Simulation summary

Sc2CoPt (P4/mmm) / r2SCAN + SOC / MAE density: -6.70 MJ/m³ / magnetocrystalline anisotropy energy: -2.8 meV per magnetic atom / spin part of the magnetisation: 0.13 T
AlAs(110) with a LaCrO3(100) overlayer / r2SCAN+rVV10 / interface separation energy: 1.93 J/m2 / shortest nearest-neighbour distance across the interface: 1.81 Å / interface dipole (ID): -2.00 eV
CuSiO3·H2O (R-3) / PBE+D3 / elastic constant C33: 159 GPa / elastic constant C44: 38.7 GPa / elastic constant C66: 38.9 GPa
Zr4AlC2Sb (P-6m2) / MACE-MPA-0 (machine-learned potential) / heat of formation: -0.76 eV per atom
zinc silicon nitride (P3m1), under an applied pressure of 12 GPa / AM05 / theoretical Eg: 1.09 eV
Cu2GeSe3(010) on top of Ba2TiO4(10-1) / r2SCAN+rVV10 with HSE06 band edges / valence band offset (Cu2GeSe3 relative to Ba2TiO4): 3.67 eV / conduction band offset (Cu2GeSe3 relative to Ba2TiO4): -1.61 eV
SrGa2Al4 (Cmmm) / DFT (r2SCAN) / G-modulus: 25.0 GPa / tensile modulus: 65.9 GPa / Poisson's ratio: 0.32 / mass density: 4.02 g/cc / bulk modulus under hydrostatic loading: 59.0 GPa / universal anisotropy index (5G_V/GR + KV/KR − 6): 0.74
Au6Zn8In (R-3) / DFT (r2SCAN) / free-carrier plasma energy without interband screening: 6.36 eV / lowest principal unscreened plasma frequency: 6.14 eV / lowest volume plasmon energy Ep: 10.67 eV / −ε′/ε″ (633 nm): 0.65 / solar absorptance at zero transmittance: 29 % / daylight transmission at 10 nm thickness: 25 %
TaO(AsO4) (Pnma) / r2SCAN+rVV10 / net magnetic moment μ: 0.00 μB per atom
2H-tungsten disulphide (P63/mmc), N incorporated on the S sublattice, at the allowed chemical potentials that minimize its formation energy / r2SCAN+rVV10 with HSE06 band edges / E_form (EF at midgap): 0.90 eV
C3H3BrN2S3 (P21/m), (001) in-plane biaxial strain of -0.5% / r2SCAN+D3(BJ) / cell length a: 6.994 Å / b-axis length: 6.769 Å / c lattice constant: 8.313 Å / mass density: 2.083 g/cc / mean nearest-neighbor separation: 1.379 Å / shortest S nearest-neighbour distance: 1.635 Å
Na4NiTeO6 (P-1) / PBEsol+DMFT / largest persistent d-electron local moment in the paramagnet: 1.883 μ_B / largest instantaneous d-shell magnetic moment: 1.916 μ_B